## InS (P6$_{3}$/mmc), two-dimensional (2D) nanosheet, 4 ML
PBE+D3(BJ) results
energy of cleavage: 0.30 J/m²

## SnPtS$_{4}$ (C2/m), two-dimensional (2D) nanosheet, 2 ML
PBE+D3(BJ) results
energy of cleavage: 0.45 J/m²